Simulation summary

formula & symmetry & functional & result \\
\hline
LaYTi$_2$O$_6$ & Pmc2$_1$, #26 & r2SCAN+U & number of electrons in occupied 5d states per La atom 1.2; DOS-weighted average of E − E$_{VBM}$ over occupied La 5d states -5.28 eV; number of electrons in occupied 4f states per La atom 0.2; DOS-weighted average of E − E$_{VBM}$ over occupied La 4f states -4.14 eV; number of electrons in occupied 4d states per Y atom 1.2; DOS-weighted average of E − E$_{VBM}$ over occupied Y 4d states -5.37 eV \\
Li$_4$FeW$_2$SbO$_{12}$ & P1, #1 & r2SCAN+U & number of electrons in occupied 3d states per Fe atom 5.6; DOS-weighted average of E − E$_{VBM}$ over occupied Fe 3d states -5.51 eV; number of electrons in occupied 5d states per W atom 3.0; DOS-weighted average of E − E$_{VBM}$ over occupied W 5d states -4.50 eV; number of electrons in occupied 5s states per Sb atom 0.6; DOS-weighted average of E − E$_{VBM}$ over occupied Sb 5s states -8.81 eV \\
La$_5$Ga$_3$ & I4/mcm, #140 & r²SCAN & number of electrons in occupied 5d states per La atom 2.1; occupied La 5d band centre relative to E$_F$ -1.35 eV; number of electrons in occupied 4f states per La atom 0.1; occupied La 4f band centre relative to E$_F$ -0.84 eV; number of electrons in occupied 4s states per Ga atom 1.2; occupied Ga 4s band centre relative to E$_F$ -5.82 eV \\
Ba$_2$Zn$_2$P$_3$ & C2/m, #12 & r2SCAN+rVV10 & number of electrons in occupied 5p states per Ba atom 6.0; DOS-weighted average of E − E$_{VBM}$ over occupied Ba 5p states -13.58 eV; number of electrons in occupied 3d states per Zn atom 10; DOS-weighted average of E − E$_{VBM}$ over occupied Zn 3d states -7.50 eV; number of electrons in occupied 3p states per P atom 4.7; DOS-weighted average of E − E$_{VBM}$ over occupied P 3p states -2.70 eV \\
RbCuSe$_4$ & P2$_1$2$_1$2$_1$, #19 & r2SCAN+rVV10 & number of electrons in occupied 4p states per Rb atom 6.0; DOS-weighted average of E − E$_{VBM}$ over occupied Rb 4p states -10.87 eV; number of electrons in occupied 3d states per Cu atom 9.7; DOS-weighted average of E − E$_{VBM}$ over occupied Cu 3d states -1.82 eV; number of electrons in occupied 4p states per Se atom 4.4; DOS-weighted average of E − E$_{VBM}$ over occupied Se 4p states -3.11 eV \\
Pb$_3$Ga$_3$Ge$_2$SbO$_{14}$ & P321, #150 & r²SCAN & number of electrons in occupied 4p states per Ga atom 0.8; DOS-weighted average of E − E$_{VBM}$ over occupied Ga 4p states -3.96 eV; number of electrons in occupied 4s states per Ge atom 0.6; DOS-weighted average of E − E$_{VBM}$ over occupied Ge 4s states -7.17 eV; number of electrons in occupied 4p states per Ge atom 1.0; DOS-weighted average of E − E$_{VBM}$ over occupied Ge 4p states -4.23 eV \\
Sm$_2$Co$_5$Ga$_2$ & R$\bar{3}$m, #166 & r²SCAN & number of electrons in occupied 4p states per Ga atom 2.4; occupied Ga 4p band centre relative to E$_F$ -3.30 eV \\
CaYAgTeSe$_2$ & Cmcm, #63 & r2SCAN+rVV10 & number of electrons in occupied 4d states per Ag atom 9.8; DOS-weighted average of E − E$_{VBM}$ over occupied Ag 4d states -4.67 eV; number of electrons in occupied 4d states per Y atom 1.9; number of electrons in occupied 5s states per Te atom 1.8; DOS-weighted average of E − E$_{VBM}$ over occupied Te 5s states -11.14 eV; number of electrons in occupied 5p states per Te atom 4.9 \\
CeS$_2$I$_2$ & P$\bar{1}$, #2 & r2SCAN+rVV10 & number of electrons in occupied 5d states per Ce atom 2.2; number of electrons in occupied 4f states per Ce atom 1.1; DOS-weighted average of E − E$_{VBM}$ over occupied Ce 4f states -0.79 eV; number of electrons in occupied 3p states per S atom 4.1; DOS-weighted average of E − E$_{VBM}$ over occupied S 3p states -2.78 eV; number of electrons in occupied 5p states per I atom 5.2 \\
Y3AlSe2 & Immm & r2SCAN+rVV10 & number of electrons in occupied 4d states per Y atom 2.1; occupied Y 4d band centre relative to E$_F$ -2.79 eV; number of electrons in occupied 3p states per Al atom 2.4; occupied Al 3p band centre relative to E$_F$ -1.20 eV; number of electrons in occupied 4p states per Se atom 4.6; occupied Se 4p band centre relative to E$_F$ -4.56 eV \\
Pt$_9$Sn$_2$Bi & P4/mmm, #123 & r²SCAN & number of electrons in occupied 5d states per Pt atom 9.1; occupied Pt 5d band centre relative to E$_F$ -3.58 eV; number of electrons in occupied 5s states per Sn atom 1.4; occupied Sn 5s band centre relative to E$_F$ -8.64 eV; number of electrons in occupied 5p states per Sn atom 2.5; occupied Sn 5p band centre relative to E$_F$ -5.71 eV \\
Ti$_2$TaMn$_2$ & Cmcm, #63 & r²SCAN & number of electrons in occupied 3d states per Ti atom 2.9; occupied Ti 3d band centre relative to E$_F$ -1.63 eV; number of electrons in occupied 5d states per Ta atom 4.1; occupied Ta 5d band centre relative to E$_F$ -2.32 eV; number of electrons in occupied 3d states per Mn atom 6.0; occupied Mn 3d band centre relative to E$_F$ -1.47 eV \\
Tl$_2$AlCr$_2$Te$_6$ & C2/m, #12 & r2SCAN+rVV10 & number of electrons in occupied 5s states per Te atom 1.7; occupied Te 5s band centre relative to E$_F$ -10.96 eV; number of electrons in occupied 5p states per Te atom 4.4; occupied Te 5p band centre relative to E$_F$ -2.42 eV \\
LiCu$_2$Ge & Fm$\bar{3}$m, #225 & r²SCAN & number of electrons in occupied 3d states per Cu atom 9.8; occupied Cu 3d band centre relative to E$_F$ -3.40 eV; number of electrons in occupied 4s states per Ge atom 1.5; occupied Ge 4s band centre relative to E$_F$ -9.31 eV; number of electrons in occupied 4p states per Ge atom 3.7; occupied Ge 4p band centre relative to E$_F$ -3.72 eV \\
Ra$_2$MnNpO$_6$ & Fm$\bar{3}$m, #225 & r2SCAN+U & number of electrons in occupied 2p states per O atom 4.9; DOS-weighted average of E − E$_{VBM}$ over occupied O 2p states -2.76 eV \\
CsRbMoS$_4$ & P2$_1$/m, #11 & r2SCAN+rVV10 & number of electrons in occupied 5p states per Cs atom 6.0; DOS-weighted average of E − E$_{VBM}$ over occupied Cs 5p states -7.26 eV; number of electrons in occupied 4p states per Rb atom 6.0; DOS-weighted average of E − E$_{VBM}$ over occupied Rb 4p states -9.74 eV; number of electrons in occupied 4d states per Mo atom 4.9; number of electrons in occupied 3p states per S atom 4.6 \\
La4PdZn & F-43m & r²SCAN & number of electrons in occupied 3d states per Zn atom 10; occupied Zn 3d band centre relative to E$_F$ -6.94 eV \\
MgAg$_2$Zn$_4$ & Cm, #8 & r²SCAN & number of electrons in occupied 4d states per Ag atom 9.9; occupied Ag 4d band centre relative to E$_F$ -5.55 eV; number of electrons in occupied 3d states per Zn atom 10; occupied Zn 3d band centre relative to E$_F$ -7.80 eV \\
CaRhIr$_2$Ga$_4$ & R$\bar{3}$m, #166 & r²SCAN & number of electrons in occupied 4p states per Ga atom 2.2; occupied Ga 4p band centre relative to E$_F$ -4.04 eV \\
Zr$_2$(PO$_4$)$_2$(SeO$_4$) & Cc, #9 & r²SCAN & number of electrons in occupied 4d states per Zr atom 1.7; DOS-weighted average of E − E$_{VBM}$ over occupied Zr 4d states -3.97 eV; number of electrons in occupied 3p states per P atom 1.0; DOS-weighted average of E − E$_{VBM}$ over occupied P 3p states -4.88 eV; number of electrons in occupied 4p states per Se atom 1.3; DOS-weighted average of E − E$_{VBM}$ over occupied Se 4p states -6.50 eV \\
BaSrYNbO6 & P222 & r²SCAN & number of electrons in occupied 2p states per O atom 5.1; DOS-weighted average of E − E$_{VBM}$ over occupied O 2p states -1.66 eV \\
Zr$_2$Co$_3$Ge & R$\bar{3}$m, #166 & r²SCAN & number of electrons in occupied 4d states per Zr atom 3.2; occupied Zr 4d band centre relative to E$_F$ -2.38 eV; number of electrons in occupied 3d states per Co atom 7.9; occupied Co 3d band centre relative to E$_F$ -1.76 eV; number of electrons in occupied 4s states per Ge atom 1.3; occupied Ge 4s band centre relative to E$_F$ -9.87 eV \\
LaCu6Zn6 & Immm & r²SCAN & number of electrons in occupied 3d states per Zn atom 10; occupied Zn 3d band centre relative to E$_F$ -7.53 eV \\
LaAl$_2$B$_{28}$ & P1, #1 & r²SCAN & number of electrons in occupied 2p states per B atom 2.4; DOS-weighted average of E − E$_{VBM}$ over occupied B 2p states -5.83 eV \\